{"compound": "SnHgAg2S2Se2", "space_group": "Fmm2", "system": "biaxial ε_∥ = +1.2%, (001) plane", "method": "PET-OMAD-S (machine-learned potential)", "lowest zone-centre optic mode frequency (negative when imaginary) [cm-1]": 21.02}
{"compound": "W4ZrSc", "space_group": "F-43m", "method": "vdW-DF3-opt2", "lowest zone-centre optic mode frequency (negative when imaginary) [cm-1]": 128.1}
{"compound": "NbTiHf2N", "space_group": "P4/mmm", "method": "r²SCAN", "lowest zone-centre optic mode frequency (negative when imaginary) [cm-1]": 125.9}
{"compound": "ordered Mg0.2Cd0.8Te", "space_group": "I-4m2", "system": "biaxial ε_∥ = -2%, (001) plane", "method": "PET-OMat-S (machine-learned potential)", "lowest zone-centre optic mode frequency (negative when imaginary) [cm-1]": 28.10}